First-principles data

Within r²SCAN, ZnTiN2 in Pna21 (temperature: 300, carriers: electrons, doping: 19) is found to have a calculated energy gap E<sub>g</sub> of the underlying band structure of 3.43 eV.

NiCaP2O7 in P-1, triclinic (at 300 K) was studied in r²SCAN+U, where its lattice thermal conductivity along the a axis equals 2.2 W m⁻¹ K⁻¹, its lattice thermal conductivity κ<sub>l</sub> in the b direction equals 2.6 W m⁻¹ K⁻¹ and its lattice thermal conductivity along the c axis equals 1.9 W m⁻¹ K⁻¹.

fluorite-type PtSn<sub>2</sub> was studied in HSE06, where its DOS within ~0.4 eV of E<sub>F</sub> equals 0.262 states/eV per atom.

Li2SrSiS4 in I-42m was studied in r²SCAN, where its absolute value of the nuclear quadrupole coupling constant of sulfur equals 17.4 MHz and its highest S NQR frequency equals 8.75 MHz.